Simulation summary

r2SCAN+rVV10 gives SrMnZnP (P4/nmm) (remark: metallic, and in good metals electrons carry most of the heat) a B/G of 2.67, a vl of 3.95 km/s, a transverse sound velocity of 1.97 km/s, an average sound speed v_avg of 2.21 km/s, a Debye temperature TD of 236 K and a minimum lattice thermal conductivity of 0.56 W/(m K). DFT-r2SCAN predicts that CaIrZnSn (Cmc21) (remark: metallic, and in good metals electrons carry most of the heat) has a B/G of 2.15, a vl of 3.63 km/s, a transverse sound velocity of 1.95 km/s, an average sound speed v_avg of 2.17 km/s, a Debye temperature TD of 237 K and a minimum lattice thermal conductivity of 0.56 W/(m K). r2SCAN+rVV10 predicts that seleninyl fluoride (Pca21) has a B/G of 2.09, a vl of 2.67 km/s, a transverse sound velocity of 1.44 km/s, an average sound speed v_avg of 1.61 km/s, a Debye temperature TD of 193 K and a minimum lattice thermal conductivity of 0.50 W/(m K). DFT-r2SCAN gives Ba3LaRh2O9 (P-3m1) a B/G of 2.29, a vl of 5.59 km/s, a transverse sound velocity of 2.94 km/s, an average sound speed v_avg of 3.29 km/s, a Debye temperature TD of 400 K and a minimum lattice thermal conductivity of 1.1 W/(m K). DFT-r2SCAN predicts that Zr4Rh3Pd (Pm) (remark: metallic, and in good metals electrons carry most of the heat) has a B/G of 4.40, a vl of 4.74 km/s, a transverse sound velocity of 1.98 km/s, an average sound speed v_avg of 2.24 km/s, a Debye temperature TD of 253 K and a minimum lattice thermal conductivity of 0.70 W/(m K). DFT-r2SCAN gives HfZr3Au2 (P4mm) (remark: metallic, and in good metals electrons carry most of the heat) a B/G of 2.55, a vl of 4.21 km/s, a transverse sound velocity of 2.14 km/s, an average sound speed v_avg of 2.39 km/s, a Debye temperature TD of 259 K and a minimum lattice thermal conductivity of 0.62 W/(m K). DFT-r2SCAN gives BaCuO2(O2) (P-1) a B/G of 2.77, a vl of 3.84 km/s, a transverse sound velocity of 1.89 km/s, an average sound speed v_avg of 2.13 km/s, a Debye temperature TD of 257 K and a minimum lattice thermal conductivity of 0.70 W/(m K). DFT-r2SCAN gives Y4PdCu3 (Pmm2) (remark: metallic, and in good metals electrons carry most of the heat) a B/G of 3.50, a vl of 4.08 km/s, a transverse sound velocity of 1.85 km/s, an average sound speed v_avg of 2.09 km/s, a Debye temperature TD of 223 K and a minimum lattice thermal conductivity of 0.56 W/(m K). DFT-r2SCAN gives MnCo5Al6 (Cmmm) (remark: metallic, and in good metals electrons carry most of the heat) a B/G of 1.63, a vl of 7.01 km/s, a transverse sound velocity of 4.07 km/s, an average sound speed v_avg of 4.52 km/s, a Debye temperature TD of 591 K and a minimum lattice thermal conductivity of 1.6 W/(m K). DFT-r2SCAN gives Fe14ZnAl (P4/mmm) (remark: metallic, and in good metals electrons carry most of the heat) a B/G of 2.96, a vl of 5.57 km/s, a transverse sound velocity of 2.69 km/s, an average sound speed v_avg of 3.02 km/s, a Debye temperature TD of 394 K and a minimum lattice thermal conductivity of 1.2 W/(m K). DFT-r2SCAN gives MgHgS2 (P-4m2) a B/G of 3.40, a vl of 4.07 km/s, a transverse sound velocity of 1.87 km/s, an average sound speed v_avg of 2.11 km/s, a Debye temperature TD of 217 K and a minimum lattice thermal conductivity of 0.52 W/(m K). DFT-r2SCAN gives Pd8Pt (I4/mmm) (remark: metallic, and in good metals electrons carry most of the heat) a B/G of 3.28, a vl of 4.59 km/s, a transverse sound velocity of 2.14 km/s, an average sound speed v_avg of 2.41 km/s, a Debye temperature TD of 291 K and a minimum lattice thermal conductivity of 0.81 W/(m K). r2SCAN+rVV10 gives SrHgGeSe4 (Ama2) a B/G of 1.94, a vl of 3.25 km/s, a transverse sound velocity of 1.80 km/s, an average sound speed v_avg of 2.00 km/s, a Debye temperature TD of 197 K and a minimum lattice thermal conductivity of 0.42 W/(m K). DFT-r2SCAN predicts that Y2Ag2Al3 (C2/m) (remark: metallic, and in good metals electrons carry most of the heat) has a B/G of 1.69, a vl of 5.28 km/s, a transverse sound velocity of 3.03 km/s, an average sound speed v_avg of 3.37 km/s, a Debye temperature TD of 366 K and a minimum lattice thermal conductivity of 0.84 W/(m K). DFT-r2SCAN gives chromium tetraphosphide (Cc) (remark: metallic, and in good metals electrons carry most of the heat) a B/G of 1.08, a vl of 7.60 km/s, a transverse sound velocity of 4.89 km/s, an average sound speed v_avg of 5.37 km/s, a Debye temperature TD of 639 K and a minimum lattice thermal conductivity of 1.5 W/(m K). DFT-r2SCAN predicts that platinum(II) sulfate (P42/m) has a B/G of 2.09, a vl of 3.23 km/s, a transverse sound velocity of 1.75 km/s, an average sound speed v_avg of 1.95 km/s, a Debye temperature TD of 242 K and a minimum lattice thermal conductivity of 0.65 W/(m K). DFT-r2SCAN predicts that Ca2Pd2Sn (Fdd2) (remark: metallic, and in good metals electrons carry most of the heat) has a B/G of 2.60, a vl of 3.93 km/s, a transverse sound velocity of 1.98 km/s, an average sound speed v_avg of 2.22 km/s, a Debye temperature TD of 232 K and a minimum lattice thermal conductivity of 0.54 W/(m K). DFT-r2SCAN gives MoCr3N (Pm-3m) (remark: metallic, and in good metals electrons carry most of the heat) a B/G of 1.45, a vl of 6.67 km/s, a transverse sound velocity of 3.99 km/s, an average sound speed v_avg of 4.42 km/s, a Debye temperature TD of 581 K and a minimum lattice thermal conductivity of 1.6 W/(m K). DFT-r2SCAN predicts that Ba6Si2O (P21/c) has a B/G of 1.87, a vl of 2.97 km/s, a transverse sound velocity of 1.66 km/s, an average sound speed v_avg of 1.84 km/s, a Debye temperature TD of 164 K and a minimum lattice thermal conductivity of 0.31 W/(m K). DFT-r2SCAN predicts that IrP3O9 (Cc) has a B/G of 1.80, a vl of 5.33 km/s, a transverse sound velocity of 3.01 km/s, an average sound speed v_avg of 3.35 km/s, a Debye temperature TD of 432 K and a minimum lattice thermal conductivity of 1.2 W/(m K). DFT-r2SCAN predicts that chromium nitride (Pmmn) (remark: metallic, and in good metals electrons carry most of the heat) has a B/G of 2.32, a vl of 6.76 km/s, a transverse sound velocity of 3.54 km/s, an average sound speed v_avg of 3.96 km/s, a Debye temperature TD of 527 K and a minimum lattice thermal conductivity of 1.5 W/(m K). DFT-r2SCAN gives LaFeSi2 (Cmcm) (remark: metallic, and in good metals electrons carry most of the heat) a B/G of 1.40, a vl of 5.79 km/s, a transverse sound velocity of 3.50 km/s, an average sound speed v_avg of 3.87 km/s, a Debye temperature TD of 435 K and a minimum lattice thermal conductivity of 1.0 W/(m K). DFT-r2SCAN gives Cu3Si2 (R-3m) (remark: metallic, and in good metals electrons carry most of the heat) a B/G of 2.64, a vl of 5.63 km/s, a transverse sound velocity of 2.82 km/s, an average sound speed v_avg of 3.16 km/s, a Debye temperature TD of 409 K and a minimum lattice thermal conductivity of 1.2 W/(m K). DFT-r2SCAN predicts that dysprosium tantalate (P2/c) has a B/G of 2.10, a vl of 5.41 km/s, a transverse sound velocity of 2.92 km/s, an average sound speed v_avg of 3.26 km/s, a Debye temperature TD of 421 K and a minimum lattice thermal conductivity of 1.2 W/(m K). DFT-r2SCAN predicts that V3Sn (Cmcm) (remark: metallic, and in good metals electrons carry most of the heat) has a B/G of 1.87, a vl of 5.23 km/s, a transverse sound velocity of 2.92 km/s, an average sound speed v_avg of 3.26 km/s, a Debye temperature TD of 389 K and a minimum lattice thermal conductivity of 0.99 W/(m K). In experiments on V3Sn (A15, Pm-3n), the Debye temperature is 360 K. DFT-r2SCAN predicts that Ca2PtAuAl4 (Amm2) (remark: metallic, and in good metals electrons carry most of the heat) has a B/G of 1.46, a vl of 4.59 km/s, a transverse sound velocity of 2.74 km/s, an average sound speed v_avg of 3.04 km/s, a Debye temperature TD of 333 K and a minimum lattice thermal conductivity of 0.76 W/(m K). DFT-r2SCAN predicts that Zr6Bi2As (P-62m) (remark: metallic, and in good metals electrons carry most of the heat) has a B/G of 2.33, a vl of 4.55 km/s, a transverse sound velocity of 2.38 km/s, an average sound speed v_avg of 2.66 km/s, a Debye temperature TD of 280 K and a minimum lattice thermal conductivity of 0.65 W/(m K). DFT-r2SCAN gives Ba7La (Fm-3m) (remark: metallic, and in good metals electrons carry most of the heat) a B/G of 2.29, a vl of 2.01 km/s, a transverse sound velocity of 1.06 km/s, an average sound speed v_avg of 1.18 km/s, a Debye temperature TD of 89 K and a minimum lattice thermal conductivity of 0.15 W/(m K). r2SCAN+rVV10 predicts that TlRe3S4Cl2 (P-1) has a B/G of 1.65, a vl of 2.58 km/s, a transverse sound velocity of 1.49 km/s, an average sound speed v_avg of 1.66 km/s, a Debye temperature TD of 175 K and a minimum lattice thermal conductivity of 0.39 W/(m K). r2SCAN+rVV10 gives AuSiTe (Pnma) (remark: metallic, and in good metals electrons carry most of the heat) a B/G of 2.72, a vl of 2.73 km/s, a transverse sound velocity of 1.36 km/s, an average sound speed v_avg of 1.52 km/s, a Debye temperature TD of 153 K and a minimum lattice thermal conductivity of 0.35 W/(m K). DFT-r2SCAN gives Zr2ZnAl2 (C2/m) (remark: metallic, and in good metals electrons carry most of the heat) a B/G of 1.80, a vl of 6.04 km/s, a transverse sound velocity of 3.41 km/s, an average sound speed v_avg of 3.79 km/s, a Debye temperature TD of 427 K and a minimum lattice thermal conductivity of 1.0 W/(m K). r2SCAN+rVV10 gives CuTe2Br (P21/c) a B/G of 1.88, a vl of 2.60 km/s, a transverse sound velocity of 1.45 km/s, an average sound speed v_avg of 1.61 km/s, a Debye temperature TD of 157 K and a minimum lattice thermal conductivity of 0.33 W/(m K).